ScAgAu2Al2 (No. 164) was studied in r2SCAN meta-GGA, where its Sc-site V_zz equals -1.48 ×10²¹ V/m², its Sc-site field-gradient asymmetry parameter equals 0.00, its Sc NQCC (absolute value) equals 7.88 MHz, its highest NQR transition frequency for Sc equals 1.69 MHz, its Ag-site V_zz equals -3.32 ×10²¹ V/m² and its Ag-site field-gradient asymmetry parameter equals 0.00. CdMnPuO6 (No. 163) was studied in r²SCAN+U, where its O-site V_zz equals -6.79 ×10²¹ V/m², its O-site field-gradient asymmetry parameter equals 0.64, its O NQCC (absolute value) equals 4.20 MHz and its highest NQR transition frequency for O equals 1.18 MHz.